Calculated properties

| Formula | Symmetry | Method | Result |
|---|---|---|---|
| ZnSnSeO<sub>6</sub> | P312 | PBEsol+D3 | volume of the unit cell (Z = 1) 100.3 Å³ |
| CuBeGaSe3 | C2221 | HSE06+D3 | cell volume V 467.8 Å³; number of formula units Z 4 |
| CaLa5Ag4 | P4/mmm | DFT-r2SCAN | cell volume V (10 atoms) 306.1 Å³ |
| CsSnH | P21/m | DFT-PBEsol | cell volume V (6 atoms) 193.1 Å³ |